Simulation summary

Crystal	Space group	Theory	Result
MgPd6Sb2	P-62m	r2SCAN meta-GGA	imaginary part of the dielectric constant due to interband transitions at 3 eV 8.9; imaginary part of the dielectric constant due to interband transitions at 5 eV 7.2
Sr2Cu3AuSb4	P-4m2	r2SCAN meta-GGA	imaginary part of the dielectric constant due to interband transitions at 0.5 eV 46; imaginary part of the dielectric constant due to interband transitions at 0.75 eV 23; imaginary part of the dielectric constant due to interband transitions at 1 eV 14; imaginary part of the dielectric constant due to interband transitions at 1.25 eV 6.2; imaginary part of the dielectric constant due to interband transitions at 1.5 eV 5.0; imaginary part of the dielectric constant due to interband transitions at 2 eV 10
YMgRu	P21/c	r2SCAN meta-GGA	imaginary part of the dielectric constant due to interband transitions at 3 eV 14; imaginary part of the dielectric constant due to interband transitions at 5 eV 5.1
Ba3SnN	Pm-3m	r2SCAN+rVV10	imaginary part of the dielectric constant due to interband transitions at 0.5 eV 9.2; imaginary part of the dielectric constant due to interband transitions at 0.75 eV 4.3; imaginary part of the dielectric constant due to interband transitions at 1 eV 1.7; imaginary part of the dielectric constant due to interband transitions at 1.25 eV 2.1; imaginary part of the dielectric constant due to interband transitions at 1.5 eV 3.6; imaginary part of the dielectric constant due to interband transitions at 2 eV 6.5
MgTi4Ru5	P4/mmm	r2SCAN meta-GGA	imaginary part of the dielectric constant due to interband transitions at 3 eV 27; imaginary part of the dielectric constant due to interband transitions at 5 eV 12
LaYIr	C2/m	r2SCAN meta-GGA	imaginary part of the dielectric constant due to interband transitions at 0.5 eV 56; imaginary part of the dielectric constant due to interband transitions at 0.75 eV 25; imaginary part of the dielectric constant due to interband transitions at 1 eV 20; imaginary part of the dielectric constant due to interband transitions at 1.25 eV 17; imaginary part of the dielectric constant due to interband transitions at 1.5 eV 17; imaginary part of the dielectric constant due to interband transitions at 2 eV 12
LaNi2Al10	Cmcm	r2SCAN meta-GGA	imaginary part of the dielectric constant due to interband transitions at 3 eV 18; imaginary part of the dielectric constant due to interband transitions at 5 eV 6.9
NbVMn4	F-43m	r2SCAN meta-GGA	imaginary part of the dielectric constant due to interband transitions at 3 eV 20; imaginary part of the dielectric constant due to interband transitions at 5 eV 10
Ti5WSn2	I4/mmm	r2SCAN meta-GGA	imaginary part of the dielectric constant due to interband transitions at 3 eV 18; imaginary part of the dielectric constant due to interband transitions at 5 eV 11
Ni5Cu4	I4/mmm	r2SCAN meta-GGA	imaginary part of the dielectric constant due to interband transitions at 3 eV 11; imaginary part of the dielectric constant due to interband transitions at 5 eV 5.0
Sc5Ni4Pd	P4/mmm	r2SCAN meta-GGA	imaginary part of the dielectric constant due to interband transitions at 0.5 eV 18; imaginary part of the dielectric constant due to interband transitions at 0.75 eV 18; imaginary part of the dielectric constant due to interband transitions at 1 eV 15; imaginary part of the dielectric constant due to interband transitions at 1.25 eV 8.4; imaginary part of the dielectric constant due to interband transitions at 1.5 eV 6.6; imaginary part of the dielectric constant due to interband transitions at 2 eV 6.1
AcCuSb2	P4/nmm	r2SCAN+rVV10	imaginary part of the dielectric constant due to interband transitions at 0.5 eV 20; imaginary part of the dielectric constant due to interband transitions at 0.75 eV 17; imaginary part of the dielectric constant due to interband transitions at 1 eV 8.8; imaginary part of the dielectric constant due to interband transitions at 1.25 eV 7.1; imaginary part of the dielectric constant due to interband transitions at 1.5 eV 7.3; imaginary part of the dielectric constant due to interband transitions at 2 eV 11
CrNi2Ir	P4/mmm	r2SCAN meta-GGA	imaginary part of the dielectric constant due to interband transitions at 0.5 eV 81; imaginary part of the dielectric constant due to interband transitions at 0.75 eV 64; imaginary part of the dielectric constant due to interband transitions at 1 eV 45; imaginary part of the dielectric constant due to interband transitions at 1.25 eV 40; imaginary part of the dielectric constant due to interband transitions at 1.5 eV 39; imaginary part of the dielectric constant due to interband transitions at 2 eV 43
Hf2ZrRu3	P-3m1	r2SCAN meta-GGA	imaginary part of the dielectric constant due to interband transitions at 3 eV 18; imaginary part of the dielectric constant due to interband transitions at 5 eV 16
ScZr5P6	C2/m	r2SCAN meta-GGA	imaginary part of the dielectric constant due to interband transitions at 3 eV 11; imaginary part of the dielectric constant due to interband transitions at 5 eV 9.4
Ca2Ag3InSn4	P-4m2	r2SCAN meta-GGA	imaginary part of the dielectric constant due to interband transitions at 0.5 eV 28; imaginary part of the dielectric constant due to interband transitions at 0.75 eV 21; imaginary part of the dielectric constant due to interband transitions at 1 eV 17; imaginary part of the dielectric constant due to interband transitions at 1.25 eV 19; imaginary part of the dielectric constant due to interband transitions at 1.5 eV 23; imaginary part of the dielectric constant due to interband transitions at 2 eV 20
Sc4Rh2PtSn	R-3m	r2SCAN meta-GGA	imaginary part of the dielectric constant due to interband transitions at 0.5 eV 112; imaginary part of the dielectric constant due to interband transitions at 0.75 eV 47; imaginary part of the dielectric constant due to interband transitions at 1 eV 27; imaginary part of the dielectric constant due to interband transitions at 1.25 eV 16; imaginary part of the dielectric constant due to interband transitions at 1.5 eV 10; imaginary part of the dielectric constant due to interband transitions at 2 eV 6.8
La2InGa2	P4/mbm	r2SCAN meta-GGA	imaginary part of the dielectric constant due to interband transitions at 3 eV 12; imaginary part of the dielectric constant due to interband transitions at 5 eV 7.1
Au3Sn4As	Cmmm	r2SCAN meta-GGA	imaginary part of the dielectric constant due to interband transitions at 3 eV 7.6; imaginary part of the dielectric constant due to interband transitions at 5 eV 2.8
La2PdPtSb2	P3m1	r2SCAN+rVV10	imaginary part of the dielectric constant due to interband transitions at 0.5 eV 6.1; imaginary part of the dielectric constant due to interband transitions at 0.75 eV 3.3; imaginary part of the dielectric constant due to interband transitions at 1 eV 3.3; imaginary part of the dielectric constant due to interband transitions at 1.25 eV 19; imaginary part of the dielectric constant due to interband transitions at 1.5 eV 34; imaginary part of the dielectric constant due to interband transitions at 2 eV 19
TiMn2Co5	I4/mmm	r2SCAN meta-GGA	imaginary part of the dielectric constant due to interband transitions at 0.5 eV 53; imaginary part of the dielectric constant due to interband transitions at 0.75 eV 33; imaginary part of the dielectric constant due to interband transitions at 1 eV 38; imaginary part of the dielectric constant due to interband transitions at 1.25 eV 36; imaginary part of the dielectric constant due to interband transitions at 1.5 eV 36; imaginary part of the dielectric constant due to interband transitions at 2 eV 21
La2MgZn4In3	P-4m2	r2SCAN meta-GGA	imaginary part of the dielectric constant due to interband transitions at 3 eV 14; imaginary part of the dielectric constant due to interband transitions at 5 eV 6.0
Ag2Au3	P4/m	r2SCAN meta-GGA	imaginary part of the dielectric constant due to interband transitions at 3 eV 7.6; imaginary part of the dielectric constant due to interband transitions at 5 eV 4.4
Ba2InBi4	I4/mmm	r2SCAN+rVV10	imaginary part of the dielectric constant due to interband transitions at 3 eV 6.3; imaginary part of the dielectric constant due to interband transitions at 5 eV 4.7
Mg2PdSn2	I4_1/amd	r2SCAN meta-GGA	imaginary part of the dielectric constant due to interband transitions at 3 eV 24; imaginary part of the dielectric constant due to interband transitions at 5 eV 6.1
Y3Pd2In4	P-6	r2SCAN meta-GGA	imaginary part of the dielectric constant due to interband transitions at 3 eV 15; imaginary part of the dielectric constant due to interband transitions at 5 eV 6.9
filled skutterudite SrRu4As12	-	r2SCAN meta-GGA	imaginary part of the dielectric constant due to interband transitions at 0.5 eV 39; imaginary part of the dielectric constant due to interband transitions at 0.75 eV 23; imaginary part of the dielectric constant due to interband transitions at 1 eV 10; imaginary part of the dielectric constant due to interband transitions at 1.25 eV 9.5; imaginary part of the dielectric constant due to interband transitions at 1.5 eV 7.0; imaginary part of the dielectric constant due to interband transitions at 2 eV 6.0
Ta3W3Mo2	Immm	r2SCAN meta-GGA	imaginary part of the dielectric constant due to interband transitions at 0.5 eV 53; imaginary part of the dielectric constant due to interband transitions at 0.75 eV 43; imaginary part of the dielectric constant due to interband transitions at 1 eV 31; imaginary part of the dielectric constant due to interband transitions at 1.25 eV 30; imaginary part of the dielectric constant due to interband transitions at 1.5 eV 30; imaginary part of the dielectric constant due to interband transitions at 2 eV 24
SrRh6SiAs3	P-6m2	r2SCAN meta-GGA	imaginary part of the dielectric constant due to interband transitions at 0.5 eV 45; imaginary part of the dielectric constant due to interband transitions at 0.75 eV 33; imaginary part of the dielectric constant due to interband transitions at 1 eV 21; imaginary part of the dielectric constant due to interband transitions at 1.25 eV 21; imaginary part of the dielectric constant due to interband transitions at 1.5 eV 25; imaginary part of the dielectric constant due to interband transitions at 2 eV 21
LaYGa2Al2	P-3m1	r2SCAN meta-GGA	imaginary part of the dielectric constant due to interband transitions at 0.5 eV 14; imaginary part of the dielectric constant due to interband transitions at 0.75 eV 8.8; imaginary part of the dielectric constant due to interband transitions at 1 eV 13; imaginary part of the dielectric constant due to interband transitions at 1.25 eV 21; imaginary part of the dielectric constant due to interband transitions at 1.5 eV 25; imaginary part of the dielectric constant due to interband transitions at 2 eV 11
Sc6CuAg5	Immm	r2SCAN meta-GGA	imaginary part of the dielectric constant due to interband transitions at 3 eV 8.0; imaginary part of the dielectric constant due to interband transitions at 5 eV 6.2
Ca2TaPt4Ga3	P-4m2	r2SCAN meta-GGA	imaginary part of the dielectric constant due to interband transitions at 3 eV 9.9; imaginary part of the dielectric constant due to interband transitions at 5 eV 7.3